Ge1 N8 Pb1 Si4 (I-4, No. 82)
functional: hybrid DFT (HSE06)
calculated min. direct gap: 3.642 eV
G<sub>H</sub>: 117.5 GPa
modulus of elasticity (Hill average): 301.7 GPa
elastic constant C<sub>11</sub>: 347.1 GPa
elastic constant C<sub>12</sub>: 178.3 GPa
elastic constant C<sub>13</sub>: 185.6 GPa

Sn3GeO8 (Immm), -2.4% biaxial strain in the (001) plane
functional: hybrid DFT (HSE06)
calculated min. direct gap: 3.545 eV
median energy of optical transitions: 12.22 eV
average in-plane normal stress (+ tensile, − compressive): -16.52 GPa

Br1 Cl14 P3 (I4/m, No. 87)
functional: hybrid DFT (HSE06)
calculated min. direct gap: 2.892 eV

TiZrSnSe6 (R3), on the lattice of HfZrSnSe6
functional: hybrid DFT (HSE06)
calculated min. direct gap: 1.040 eV